Simulation summary

r2SCAN meta-GGA run on Co₈Al (space group I4/mmm, no. 139) finished: interband ε_2 at 3 eV = 14, interband ε_2 at 5 eV = 4.9
HSEsol run on La2PtAl3 (space group R-3m), at 0.5 GPa finished: lowest zone-center optical phonon frequency (negative if imaginary) = 85.67 1/cm
r2SCAN meta-GGA run on Sc₂MgIn (space group Pmmm, no. 47) finished: N_3d(E_F) of Sc in states/(eV·Sc atom) = 1.10, N_5s(E_F) of In in states/(eV·In atom) = 0.016, N_5p(E_F) of In in states/(eV·In atom) = 0.34
r2SCAN meta-GGA run on Y₃Pd (space group Cmcm, no. 63) finished: average atomic basin volume of yttrium from Bader analysis = 25.1 Å3, average atomic basin volume of palladium from Bader analysis = 37.1 Å3
r2SCAN shifted to the HSE06 gap run on Fr3PtO4 (space group I4/mmm) finished: refractive index for 589 nm light polarised normal to the c axis = 2.84, c-axis refractive index at 589 nm = 2.16
r2SCAN+rVV10 run on UH8C14O6 (space group C2/m) finished: electron effective mass parallel to the layers = 18 m_e, electron DOS effective mass = 23 m_e, CB effective density of states at 300 K = 2.7e+21 per cm³, energy separation to the next conduction band = 0.00 eV, effective mass of a hole (m*_h) = 4.2 m_e, in-plane effective mass of holes = 3.4 m_e
HISS+SOC run on Bi₅SbSe₃Te₆, neutral antisite Se on the Te sublattice (site 4 of 6) in a sheet, supercell of 30 atoms (remark: doubtful) finished: conduction band minimum below the vacuum level = 5.4 eV
HISS run on HfTa2Mo3C6 (space group P4/mmm) finished: DOS within ~0.4 eV of E_F = 0.341 states/eV per atom
r2SCAN meta-GGA run on SrCoGa₆ (space group P4/mmm, no. 123) finished: EFG tensor eigenvalue V_zz for Sr = 3.96 ×10²¹ V/m², η_Q(Sr) = 0.00, magnitude of the Sr quadrupole coupling constant = 29.2 MHz, highest NQR transition frequency for Sr = 4.86 MHz, EFG tensor eigenvalue V_zz for Co = -0.67 ×10²¹ V/m², η_Q(Co) = 0.00
r2SCAN+rVV10 run on Ru (0001) [P6₃/mmc]/BaHBr (001) [P4/nmm] junction finished: minimum atom–atom distance between film and substrate = 2.63 Å, interfacial dipole = 1.03 eV
MACE-MPA-0 (machine-learned potential) run on CdZnGe₂Bi₄ (space group I-4, no. 82), -4.5% equibiaxial strain in (001), other strain components zero finished: total energy per atom referenced to zero strain = 38.56 meV atom⁻¹, mean in-plane stress σ_∥ (positive = tensile) = -4.647 GPa
r2SCAN meta-GGA run on Zn2P3Cl (space group C2/c) finished: distance between nearest phosphorus atoms = 2.19 Å, minimum zinc–phosphorus bond distance d_min = 2.35 Å, minimum zinc–chlorine bond distance d_min = 2.43 Å
r2SCAN meta-GGA run on loellingite FeAs₂(101) surface, terminated by As over Fe, from the bulk band edges finished: E_vac − E_VBM = 5.0 eV
r2SCAN meta-GGA run on SrIn₆Sn₅ (space group Immm, no. 71) finished: calculated density = 6.84 g/cc
r2SCAN meta-GGA run on Sr4Ti3O10 (space group I4/mmm) finished: dν/dP of the highest-wavenumber mode = 6.6 cm-1/GPa, Grüneisen constant of the highest-frequency vibration = 1.46, lowest mode Grüneisen parameter γ_i, excluding modes below 50 cm-1 = 0.14, elastic bulk modulus = 163 GPa
r2SCAN meta-GGA run on TiFeIrAl (space group F-43m, no. 216) (remark: doubtful) finished: m_e* = 0.49 m_e
r2SCAN meta-GGA run on Fe₅Al₂Si (space group I4/mmm, no. 139) finished: volume per atom = 12 Å^3/atom
WC run on HgScAu (space group P-62m) finished: DOS within ~0.4 eV of E_F = 0.691 states/eV per atom
r2SCAN+rVV10 run on Bi2RhSe4Br (space group C2/m) finished: E_vac − E_CBM (monolayer) = 4.12 eV, layer thickness d (between outermost atomic centres) = 3.01 Å, bulk layer spacing d = 4.46 Å, shortest distance between atoms in adjacent layers = 3.26 Å
Boltzmann equation in the hybrid HSE06 run on CuZnO₂ (space group P4₂/mmc, no. 131), temperature: 300 finished: mode-averaged phonon linewidth normalized by frequency at 300 K with the HSE06 hybrid functional = 1.0 %, wave-like tunneling fraction of κ_L at 300 K from the Boltzmann transport equation with HSE06 = 0.75 %
r2SCAN+U run on TlCoCl3 (space group P63/mmc) finished: ∂E_g/∂p = -58.6 meV/GPa, computed ∂E_g/∂(ln V) = 1.43 eV, computed change in the smallest direct energy gap per unit volumetric strain = 1.43 eV, logarithmic derivative of the magnetic moment with respect to volume = 0.06, inverse volume compressibility = 24.3 GPa
r2SCAN meta-GGA run on Y₄IrAg₃ (space group P4/mmm, no. 123) finished: elastic shear modulus = 30.7 GPa, E-modulus = 82.0 GPa, Poisson's ratio ν = 0.34, calculated density = 7.95 g/cc, inverse volume compressibility = 83.5 GPa, A_U = 0.16
r2SCAN + spin-orbit coupling run on Pb₄Zr₃TiO₁₂ (space group I4mm, no. 107), free holes finished: Seebeck coefficient α for a doping density of 1e+18/cm³ at 300 K = 507 uV/K, Seebeck coefficient α for a doping density of 1e+19/cm³ at 300 K = 310 uV/K, Seebeck coefficient α for a doping density of 1e+20/cm³ at 300 K = 132 uV/K, Seebeck coefficient α for a doping density of 1e+21/cm³ at 300 K = 33 uV/K
DFT (PBEsol) run on HfPdAgAl (space group F-43m, no. 216), under 5 GPa finished: volume per atom = 16 Å^3/atom